Calculated properties

Task: estimate the DFT-HSE06 result for W3Zr2Nb3 (space group Immm, no. 71).
Answer: unit-cell volume 289.0 Å³, number of atoms in the cell 16 and volume per atom 18.07 Å³

Task: estimate the DFT-r2SCAN result for Hf5CN4 (space group C2/m, no. 12).
Answer: unit-cell volume (Z = 2) 235.6 Å³ and volume per atom 11.78 Å³

Q: What does DFT-HSE06 give for wurtzite-stannite Cu2CdGeS4 (space group Pmn21)?
A: The unit-cell volume (16 atoms) is 322.4 Å³ and the volume per atom is 20.15 Å³.

Q: What does DFT-r2SCAN give for In3TeS3 (space group I-43m, no. 217)?
A: The unit-cell volume is 1370 Å³, the number of formula units Z is 8 and the volume per atom is 24.47 Å³.

Q: What does PBE+D3(BJ) give for BiRbO2 (space group R-3m, no. 166)?
A: The unit-cell volume (hexagonal axes, 12 atoms) is 227.6 Å³.

Task: estimate the DFT-PBEsol result for HfRb2ClBr5 (space group I4mm, no. 107).
Answer: unit-cell volume 585.7 Å³ and number of formula units Z 2

Q: What does DFT-r2SCAN give for HoLiGe (space group P-62m, no. 189)?
A: The unit-cell volume is 179.7 Å³ and the number of formula units Z is 3.

Task: estimate the PET-OMAD-S (machine-learned potential) result for Ga3As2Sb (space group P3m1).
Answer: unit-cell volume 147.6 Å³, number of atoms in the cell 6 and volume per atom 24.60 Å³

Q: What does r²SCAN+rVV10 give for In5KS8 (space group C2/m, no. 12)?
A: The unit-cell volume (Z = 2) is 657.4 Å³.

Task: estimate the DFT-r2SCAN result for Pt2YSi2 (space group P4/nmm, no. 129).
Answer: unit-cell volume 171.3 Å³ and number of formula units Z 2

Q: What does r²SCAN+U give for FeMn2Cl6 (space group P-421m, no. 113)?
A: The unit-cell volume (Z = 2) is 404.3 Å³.

Q: What does SOGGA give for Ba2Se3 (space group I41md)?
A: The unit-cell volume (20 atoms) is 601.5 Å³.

Q: What does MACE-MPA-0+D3(BJ) (machine-learned potential) give for Hg4PbCdSe2Te4 (space group C2, no. 5) (remark: doubtful: it relaxed to a cell whose proportions differ from the given one's by over 8%)?
A: The unit-cell volume is 718.0 Å³ and the number of atoms in the cell is 24.

Q: What does DFT-r2SCAN give for ZrAl (space group P4/mmm)?
A: The unit-cell volume (2 atoms) is 38.46 Å³ and the volume per atom is 19.23 Å³.

Q: What does r²SCANh give for V16Zn6GdNaO48 (space group P1, no. 1)?
A: The unit-cell volume is 887.0 Å³ and the number of formula units Z is 1.

Task: estimate the r²SCAN+rVV10 result for TlK2Sb (space group Fm-3m, no. 225).
Answer: unit-cell volume 547.2 Å³, number of atoms in the cell 16 and volume per atom 34.20 Å³